Sr3Sc2O6 [I4/mmm] by r2SCAN meta-GGA -> slope of E_g versus pressure 14.4 meV/GPa, calculated band gap volume deformation potential -1.62 eV, calculated slope of the minimum direct gap vs. ln(V/V_0) -1.62 eV, K 113 GPa
monoclinic AcBrCl2 [Pm] by r2SCAN+rVV10 -> slope of E_g versus pressure -11.0 meV/GPa, calculated band gap volume deformation potential 0.34 eV, calculated slope of the minimum direct gap vs. ln(V/V_0) 1.01 eV, K 30.6 GPa
orthorhombic (H3O)CdCl3 [Pnma] by r2SCAN+rVV10 -> slope of E_g versus pressure -6.3 meV/GPa, calculated band gap volume deformation potential 0.09 eV, calculated slope of the minimum direct gap vs. ln(V/V_0) -0.41 eV, K 15.0 GPa
monoclinic Ba2Mn2As2O [C2/m] by r2SCAN meta-GGA -> slope of E_g versus pressure -16.0 meV/GPa, calculated band gap volume deformation potential 0.86 eV, calculated slope of the minimum direct gap vs. ln(V/V_0) 0.86 eV, logarithmic volume derivative of the magnetic moment 0.24, K 53.7 GPa
triclinic NaLiB2N2H10 [P-1] by r2SCAN meta-GGA -> slope of E_g versus pressure 36.4 meV/GPa, calculated band gap volume deformation potential -0.53 eV, calculated slope of the minimum direct gap vs. ln(V/V_0) -0.87 eV, K 14.6 GPa
orthorhombic LaMg2VN4 [Pmn21] by r2SCAN meta-GGA -> slope of E_g versus pressure 2.1 meV/GPa, calculated band gap volume deformation potential -0.25 eV, calculated slope of the minimum direct gap vs. ln(V/V_0) -0.40 eV, K 120 GPa
AgV3O8 [C2/m] by r2SCAN meta-GGA -> slope of E_g versus pressure -83.7 meV/GPa, calculated band gap volume deformation potential 2.63 eV, K 31.4 GPa
monoclinic Ba2(ClO2)4·7H2O [C2/c] by r2SCAN+rVV10 -> slope of E_g versus pressure -56.4 meV/GPa, calculated band gap volume deformation potential 1.77 eV, calculated slope of the minimum direct gap vs. ln(V/V_0) 1.77 eV, K 31.5 GPa